Calculated properties

r2SCAN+U run on NaCrF4 (P21/c) finished: cell volume = 149.4 Å³, number of atoms in the cell = 12
r2SCAN meta-GGA run on PrMgAu2 (P63/mmc) finished: unit cell volume (Z = 2) = 180.8 Å³
PET-MAD-S 1.6 (machine-learned potential) run on Sn3C5 (P-43m) finished: cell volume (Z = 1) = 103.1 Å³
vdW-DF3-opt1 run on PbZnCs2Cl6 (Fm-3m) finished: conventional cell volume (Z = 4) = 1160 Å³
r2SCAN meta-GGA run on GaZnNiCo (I-4m2) finished: conventional cell volume (8 atoms) = 92.74 Å³
HSE06 hybrid DFT run on TaVSn2 (Imm2) finished: unit cell volume = 512.6 Å³, number of formula units Z = 6
PET-MAD-S 1.6 (machine-learned potential) run on anti-La2O3-type Mg3Sb2 finished: unit-cell volume = 130.5 Å³, number of atoms in the cell = 5
DFT (PBEsol) run on Ag3Pt2ScHf2 (Amm2) finished: volume of the unit cell (Z = 2) = 294.9 Å³, volume per atom = 18.43 Å³
DFT (PBE) run on TaTiO4 (I-4m2) finished: conventional cell volume (12 atoms) = 152.6 Å³
DFT (PBEsol) run on InPdTi2 (P4/mmm) finished: cell volume (Z = 1) = 66.20 Å³
r2SCAN meta-GGA run on PaPd6Bi (P4/mmm) finished: unit cell volume (Z = 1) = 140.0 Å³
r2SCAN meta-GGA run on Ga3In3Y2 (Pmmm) finished: unit-cell volume = 175.1 Å³, number of formula units Z = 1, volume per atom = 21.89 Å³
HSE06 hybrid DFT run on ordered Sn0.5Ge2.5C (R3m) finished: unit-cell volume (hexagonal axes, 24 atoms) = 446.6 Å³
r2SCAN+D3(BJ) run on AlGa4NAs4 (I-4m2) finished: conventional cell volume = 396.4 Å³, number of atoms in the cell = 20
r2SCAN meta-GGA run on BiSn2Ba6 (P-62m) finished: cell volume V (Z = 1) = 403.1 Å³
r2SCAN meta-GGA run on BePt (Pm-3m) finished: conventional cell volume = 22.66 Å³, number of formula units Z = 1, volume per atom = 11.33 Å³
HSE06 hybrid DFT run on Hf2ZrZn3Al6 (C2/m) finished: unit cell volume (24 atoms) = 400.1 Å³
DFT (PBEsol) run on LiH (Fm-3m) finished: unit cell volume (Z = 4) = 63.04 Å³, volume per atom = 7.880 Å³
optB88-vdW run on high-temperature WLa2O6 finished: unit cell volume (54 atoms) = 823.0 Å³
DFT (PBEsol) run on ordered InGa0.5Al0.5S3 (R3) finished: unit-cell volume (hexagonal axes, 30 atoms) = 586.7 Å³
DFT (PBEsol) run on NiTbMg (Cmcm) finished: unit cell volume (12 atoms) = 244.0 Å³, volume per atom = 20.34 Å³
DFT (PBEsol) run on SnTi2 (Pnma) finished: volume of the unit cell = 214.2 Å³, number of formula units Z = 4
PET-OMAD-S (machine-learned potential) run on gamma-CuTi finished: unit-cell volume (4 atoms) = 55.27 Å³, volume per atom = 13.82 Å³
r2SCAN+rVV10 run on BiAg2NaCl6 (C2/m) finished: unit-cell volume (20 atoms) = 502.4 Å³
Stillinger-Weber (force field) run on Zn4SSe2Te (R3m) finished: conventional cell volume (hexagonal axes) = 568.6 Å³, number of formula units Z = 3, volume per atom = 23.69 Å³
r2SCAN+D4 run on VNa3B6O13 (P2_12_12_1) finished: unit cell volume (92 atoms) = 958.6 Å³
r2SCAN meta-GGA run on Zn4Mg2S5Se (P3m1) finished: cell volume = 253.4 Å³, number of formula units Z = 1
r2SCAN+U run on CrTbO4 (I4_1/a) finished: volume of the conventional unit cell (24 atoms) = 283.7 Å³
r2SCAN meta-GGA run on BeFe2TiSi2 (C2/m) finished: unit cell volume = 139.8 Å³, number of atoms in the cell = 12, volume per atom = 11.65 Å³
DFT (PBEsol) run on Pt2Hf2Ca (I4/mmm) finished: cell volume V = 221.9 Å³, number of atoms in the cell = 10
OFR2 run on Sn3Ag (R-3m) finished: volume of the unit cell (hexagonal axes, Z = 3) = 301.2 Å³
SevenNet-l3i5 (machine-learned potential) run on Ru2ScLiO6 (I-42m) finished: unit cell volume = 221.7 Å³, number of atoms in the cell = 20